Computed values

AMSET (r2SCAN's bands fitted to HSE06's, with spin-orbit coupling) gives CsICl2 in R-3m (temperature: 300, bands: hse06, carriers: holes, doping: 19) a POP share of the total hole scattering rate at 300 K (pure crystal) of 90 %, a polar optical phonon scattering rate of holes in the pure crystal at 300 K of 564.5 per ps, a hole conductivity σ$_p$ from AMSET (10¹⁹ holes/cm³, 300 K) of 4 S/cm and an AMSET-predicted Seebeck coefficient α at n$_h$ = 10¹⁹ cm⁻³ and T = 300 K of 444 μV/K.

r2SCAN+U+V gives rhombohedral CrMnAs in R$\bar{3}$m (element: Mn) an average linear-response Hubbard U (r2SCAN) of 4.70 eV and a r2SCAN linear-response inter-site V averaged over the ligands of 0.03 eV.